DFT results

* lanthanum palladium germanide (La2Pd3Ge) (R-3m): HSE06 hybrid DFT cell volume per atom 20.0 Å^3/atom
* monoclinic Ga2O3, Cr-on-Ga substitution (Cr_Ga), site 4i at 0.34 0 0.19: HSE06 hybrid DFT free-to-bound emission linewidth at 300 K (electron capture in charge state +1) 0.71 eV
* C5N4 (R3c): rev-vdW-DF2 calculated E_gap 5.61 eV
* CdIr2Sn2 (P-3m1), +1% biaxial strain in the (0001) plane: r2SCAN meta-GGA frequency of the lowest Γ-point optical mode (negative values denote imaginary frequencies) 68.69 cm^-1
* mercury cadmium sulfide (HgCd3S4) (P-43m): r²SCAN with spin–orbit coupling (remark: The undoped crystal's own electrons and holes change the coefficient by 10 μV/K or more up to 10¹⁸ per cm³ at 900 K, and the second set's often at heavier doping and lower temperature too. Those values hang on the gap, and on giving electrons and holes the same relaxation time. r2SCAN usually makes a gap too narrow. HSE06 gives these bands a gap of 1.65 eV) Seebeck coefficient α at 600 K without doping -614 μV/K, Seebeck coefficient α at 900 K without doping -381 μV/K
* Tl3WI2Br6 (P-1): r²SCAN+U+rVV10 hole effective mass mh* at 13° from [010] 1.5 mₑ, effective mass of holes at 15° to the bc-plane normal 7.8 mₑ, hole effective mass at 7° from the normal to the ab plane 14 mₑ
* Na4Ge2Te5 (P-1): r²SCAN+rVV10 Ge 4s orbital occupancy per atom 1.4, occupied Ge 4s band centre relative to the VBM -8.98 eV, Ge 4p orbital occupancy per atom 2.5, Te 5s orbital occupancy per atom 1.8, occupied Te 5s band centre relative to the VBM -10.28 eV, Te 5p orbital occupancy per atom 4.7
* ytterbium magnesium hydride (Yb4Mg3H14) (P-62m): r²SCAN with spin–orbit coupling (remark: The undoped crystal's own electrons and holes change the coefficient by 10 μV/K or more up to 10¹⁹ per cm³ at 300 K, up to 10²¹ at 600 K and up to 10²¹ at 900 K, and the second set's often at heavier doping and lower temperature too. Those values, of which some even have their sign reversed, hang on the gap, and on giving electrons and holes the same relaxation time. r2SCAN usually makes a gap too narrow. HSE06 gives these bands a gap of 1.83 eV; The holes are so heavy that they may hop rather than move in bands, which the calculation assumes) undoped a-axis Seebeck coefficient at 300 K -660 μV/K, undoped a-axis Seebeck coefficient at 600 K -349 μV/K, undoped a-axis Seebeck coefficient at 900 K -253 μV/K, intrinsic Seebeck coefficient along the c axis at 300 K -668 μV/K, intrinsic Seebeck coefficient along the c axis at 600 K -324 μV/K, intrinsic Seebeck coefficient along the c axis at 900 K -218 μV/K
* indium molybdenum oxide (InMoO4) (C2/c), at 300 K: r²SCAN+U lattice thermal conductivity (kL) 5.0 W m-1 K-1, lattice thermal conductivity without isotope scattering 5.0 W m-1 K-1, polycrystalline lattice thermal conductivity (100 nm grain size) 3.8 W m-1 K-1, thermal diffusivity α (lattice only) 1.8 mm²/s, ρc_v 2.74 MJ/(m³ K), anharmonic phonon linewidth as a percentage of phonon frequency (weighted by heat capacity) 2.6
* CdSe (P63mc), Ag on Cd's site, site 2b at 1/3 2/3 0.25: r²SCAN+rVV10 with HSE06 band edges (remark: further charges may be stable) ε(0/-) − Ev 0.72 eV, Ec − ε(0/-) 0.84 eV
* Ir4ZnGa3 (P4/mmm), (001) surface: the study of adsorption in the RPA (on RPBE's orbitals and structures) RPA energy of atop CO relative to its most stable non-atop site -0.06 eV
* erbium iron iodide (Er7FeI12) (R-3): r²SCAN+rVV10 C15 -0.3 GPa
* Mg2InPN4 (Pmn21): HSE06 hybrid DFT calculated E_gap 3.22 eV
* B1 LiF(100) on top of rhombohedral InSe(0001): r²SCAN+rVV10 W_sep 0.20 J m-2, minimum distance across the interface d_min 3.10 angstrom, interface dipole (ID) 0.19 eV
* rhodium bismuth arsenide (Rh3Bi2As) (Cmc21): r2SCAN meta-GGA L* 78, a* coordinate in CIELAB color space 0.00, CIE 1976 b* coordinate 0.00, CIELAB chroma 0.00
* UZr2S6 (P-31m): HSE06 hybrid DFT calculated lowest direct bandgap 1.74 eV
* ZnBeSi2N4 (Pc): r2SCAN meta-GGA net magnetization 0.00 μ_B/atom
* nickel rhodium fluoride (NiRh2F12) (P-1), at 300 K: r²SCAN+U+rVV10 ρc_v 2.77 MJ/(m³ K)
* distorted antiperovskite Ca3AsN, neutral vacancy on the Ca sublattice (V_Ca), site 8d at 0.22 0.02 0.72, Ca-rich: r2SCAN meta-GGA unrelaxed formation energy E_f 5.08 eV, change in net magnetisation 0.0 Bohr magnetons
* BaSrZn2O2Se2 (P3m1), Li-on-Sr substitution (Li_Sr): r²SCAN with HSE06 band edges (remark: further charges may be stable) free-to-bound emission linewidth at 300 K (electron capture in charge state 0) 0.45 eV
* NH4BeF3 (P21/c): r²SCAN+rVV10 Vzz at the N nucleus 0.92 ×10²¹ V/m², asymmetry parameter of the electric field gradient at N 0.33, N NQCC (absolute value) 0.453 MHz, frequency of the uppermost N NQR line 0.377 MHz, Vzz at the Be nucleus -0.34 ×10²¹ V/m², asymmetry parameter of the electric field gradient at Be 0.71
* V-W-Mo compound V4W5Mo (C2/m): r2SCAN meta-GGA 3d-projected local density of states at the Fermi level per eV per vanadium atom 0.80, 5d-projected local density of states at the Fermi level per eV per tungsten atom 0.32, 4d-projected local density of states at the Fermi level per eV per molybdenum atom 0.35
* Zr3TaC2N2 (R-3m), neutral vacancy on the C sublattice (V_C), 32-atom cell: HSE06 hybrid DFT density of electronic states g(E) within roughly 0.4 eV on either side of the Fermi level 0.251 states/eV per atom
* C16H13NO4S (P-1): r²SCAN+rVV10 Vzz at the N nucleus -9.23 ×10²¹ V/m², asymmetry parameter of the electric field gradient at N 0.38, N NQCC (absolute value) 4.56 MHz, frequency of the uppermost N NQR line 3.85 MHz, Vzz at the S nucleus 5.04 ×10²¹ V/m², asymmetry parameter of the electric field gradient at S 0.39
* thallium bismuth gold bromide (Tl2BiAuBr6) (P1): r²SCAN+rVV10 cell volume per atom 33.4 Å^3/atom
* A15 V3Sn: RPBE net magnetization 0.00 μ_B/atom
* La-Ir-Ga compound La4IrGa12 (Im-3m): r2SCAN meta-GGA volume-normalized absorption cross section of a small nanosphere in water (400–700 nm) 13 μm²/μm³, volume-normalized absorption cross section of a small nanosphere in water (700–1350 nm) 3.8 μm²/μm³
* trigonal La2O3(0001) covered by tetragonal Ti5Si4(100): r²SCAN+rVV10 with HSE06 band edges (remark: this method failed a lab check: a barrier's change between two metals on one substrate) ΦBn 1.68 eV, ΦBp 3.60 eV
* barium palladium antimonide (Ba2Pd2Sb) (C2/c): r²SCAN+rVV10 unscreened Drude plasma energy 1.91 eV, lowest unscreened intraband plasma energy over electric-field directions 1.21 eV, lowest volume plasmon energy Ep 9.47 eV, solar absorptance αs (opaque) 56 %, T_lum (film thickness 10 nm) 37 %, spectral width of the indefinite-permittivity range 0.00 eV
* cesium beryllium chloride (Cs3BeCl5) (I4/mcm): r²SCAN+rVV10 conduction-band effective mass 0.40 mₑ
* cerium cobalt silicide (Ce2CoSi2) (C2/m): r2SCAN meta-GGA (remark: the magnetic order is undecided) maximum local magnetic moment 0.91 Bohr magnetons, magnetisation μ0M 0.10 T, absolute value of the spin polarization at EF 61 %
* Cs2AgMgF6 (P4/mmm): r²SCAN shifted to the HSE06 gap n(0) 2.19, ε∞ 4.79, refractive index at 589 nm 2.77, optical anisotropy Δn in the long-wavelength limit 0.853, birefringence (λ = 589 nm) 1.648, optical absorption edge at 1 μm⁻¹ (direct transitions only) 1.90 eV